1. Ti8VGe2 (C2/m): DFT (r2SCAN) principal EFG component Vzz at the V site 3.93 ×10²¹ V/m², V quadrupolar asymmetry parameter ηQ 0.18, magnitude of the V quadrupole coupling constant 4.94 MHz, max. NQR freq. (V) 1.05 MHz, principal EFG component Vzz at the Ge site 4.47 ×10²¹ V/m², Ge quadrupolar asymmetry parameter ηQ 0.31
2. MnPd₄Sb (C2/m): DFT (r2SCAN) principal EFG component Vzz at the Mn site 1.23 ×10²¹ V/m², Mn quadrupolar asymmetry parameter ηQ 0.22, magnitude of the Mn quadrupole coupling constant 9.79 MHz, max. NQR freq. (Mn) 2.91 MHz, principal EFG component Vzz at the Sb site 3.73 ×10²¹ V/m², Sb quadrupolar asymmetry parameter ηQ 0.39
3. RuRh₂Ga₃ (P-3m1): DFT (r2SCAN) principal EFG component Vzz at the Ru site -0.32 ×10²¹ V/m², Ru quadrupolar asymmetry parameter ηQ 0.00, magnitude of the Ru quadrupole coupling constant 3.56 MHz, max. NQR freq. (Ru) 1.07 MHz
4. TaV₆Ru₅ (Immm): DFT (r2SCAN) principal EFG component Vzz at the Ta site 3.34 ×10²¹ V/m², Ta quadrupolar asymmetry parameter ηQ 0.44, magnitude of the Ta quadrupole coupling constant 256 MHz, max. NQR freq. (Ta) 53.7 MHz
5. CoNiSi (Pnma): DFT (r2SCAN) principal EFG component Vzz at the Co site 2.99 ×10²¹ V/m², Co quadrupolar asymmetry parameter ηQ 0.83, magnitude of the Co quadrupole coupling constant 30.4 MHz, max. NQR freq. (Co) 6.02 MHz, principal EFG component Vzz at the Ni site -1.29 ×10²¹ V/m², Ni quadrupolar asymmetry parameter ηQ 0.85
6. InGaF₄ (C2/c): DFT (r2SCAN) principal EFG component Vzz at the In site 2.69 ×10²¹ V/m², In quadrupolar asymmetry parameter ηQ 0.31, magnitude of the In quadrupole coupling constant 50.2 MHz, max. NQR freq. (In) 8.30 MHz, principal EFG component Vzz at the Ga site 2.58 ×10²¹ V/m², Ga quadrupolar asymmetry parameter ηQ 0.49
7. YPt₂Si₂ (Fmmm): DFT (r2SCAN) principal EFG component Vzz at the Y site 4.40 ×10²¹ V/m², Y quadrupolar asymmetry parameter ηQ 0.37
8. Zr₂Co (I4/mcm): DFT (r2SCAN) principal EFG component Vzz at the Zr site 9.08 ×10²¹ V/m², Zr quadrupolar asymmetry parameter ηQ 0.77, magnitude of the Zr quadrupole coupling constant 38.7 MHz, max. NQR freq. (Zr) 10.6 MHz, principal EFG component Vzz at the Co site -2.29 ×10²¹ V/m², Co quadrupolar asymmetry parameter ηQ 0.13